DFT results

Task: estimate the r2SCAN+rVV10 result for C$_8$H$_5$ClN$_2$O (P2$_1$/c).
Answer: effective mass of holes in the b direction 2.2 m_e and m$_h$* (3° from a) 18 m_e